DFT results

With HSE06 + spin-orbit coupling, we obtain for electrons in the conduction band of In₂S₃ (space group I4₁/amd, tetragonal) a Seebeck coefficient α for a doping density of 1e+18/cm³ at 600 K of -371 μV K⁻¹, a Seebeck coefficient α for a doping density of 1e+19/cm³ at 600 K of -185 μV K⁻¹ and a Seebeck coefficient α for a doping density of 1e+20/cm³ at 600 K of -57 μV K⁻¹.